Calculated properties

Nb3CoAl3Ga2 (space group P-62m)
functional: HSE06
magnetic moment per atom: 0.16 Bohr magnetons per atom

K3YF6 (space group P21/c)
functional: PBE0
remark: without LO-TO splitting
highest optical phonon frequency at Γ: 460 1/cm

Rb5LiSbAs (space group R3m)
functional: HSE06
heat of formation: -0.41 eV per atom

CdTi2C (space group R-3m)
functional: TASK
computed band-gap energy: 0.00 eV